* Hf2LaNaO6 (space group I-42m): BLYP unit cell volume 279.6 Å³, number of formula units Z 2, volume per atom 13.98 Å³
* Ba6InN2 (space group P-6m2): r²SCAN unit cell volume (Z = 1) 366.8 Å³
* Mo2NiO7 (space group P-3): r2SCAN+U+rVV10 cell volume (20 atoms) 249.0 Å³
* Al3As2Sb (space group P3m1): PET-OMat-S+D3(BJ) (machine-learned potential) volume of the unit cell 148.8 Å³, number of atoms in the cell 6
* Ge7Si4Sn3 (space group R3m): GFN1-xTB (tight binding) conventional cell volume (hexagonal axes, 42 atoms) 1059 Å³
* Cu6IrPt (space group P4/mmm): r²SCAN volume of the conventional unit cell 98.91 Å³, number of formula units Z 1, volume per atom 12.36 Å³
* Bi4GeHg2Si (space group I-4): PBEsol unit-cell volume 542.2 Å³, number of formula units Z 2, volume per atom 33.89 Å³
* K2Se3Sn (space group P2_1/c): HSE06 volume of the unit cell (Z = 4) 880.1 Å³
* O3RuTl (space group R-3c): r²SCAN cell volume (hexagonal axes) 1004 Å³, number of atoms in the cell 60
* GeS3Se4Y8 (space group R-3m): r²SCAN cell volume V (hexagonal axes, Z = 3) 1110 Å³
* C4Si3Sn (space group P3m1): LAK unit-cell volume 95.05 Å³, number of formula units Z 1, volume per atom 11.88 Å³
* Ba2Mg6Si2Ge (space group Amm2): PBEsol volume of the unit cell 557.6 Å³, number of formula units Z 2, volume per atom 25.35 Å³
* AlGa2In2P5 (space group Imm2): r2SCAN+D3(BJ) unit-cell volume 441.2 Å³, number of formula units Z 2
* ORhSe (space group F-43m): r2SCAN+rVV10 cell volume V 811.7 Å³, number of atoms in the cell 48
* AlCo3RhTi3 (space group C222_1): r²SCAN volume of the conventional unit cell (Z = 4) 427.8 Å³
* CrMnS3Tl (space group P2_1/m): r²SCAN conventional cell volume (12 atoms) 261.0 Å³
* Ta2N3 (space group Cmcm): r²SCAN cell volume V 486.8 Å³, number of formula units Z 8
* AlInN10Sc6Y2 (space group P1): PET-OMAD-S (machine-learned potential) cell volume V 233.7 Å³, number of formula units Z 1
* O6SbSr2Ta (space group C2/m): r²SCAN unit cell volume (Z = 2) 287.0 Å³
* BeP (space group C2/m): AM05 cell volume (Z = 4) 117.0 Å³, volume per atom 14.62 Å³
* Ba2IrTaO6 (space group Fm-3m): HSE06 unit cell volume (Z = 4) 530.0 Å³
* silver antimony diselenide (space group P4/mmm): PBEsol cell volume 90.77 Å³, number of atoms in the cell 4, volume per atom 22.69 Å³
* Sc3CuSnSe7 (space group P63): r²SCAN cell volume V (Z = 2) 538.1 Å³
* AlFeHfRh (space group F-43m): PBEsol volume of the conventional unit cell 225.3 Å³, number of formula units Z 4, volume per atom 14.08 Å³